* MgInCr4Se8 (F-43m), (111) surface, ending in Mg over 3 Se and, on the other side, ending in Cr over In: r2SCAN mean surface energy γ 0.67 J m⁻², mean tensile surface stress averaged over in-plane directions 0.8 N/m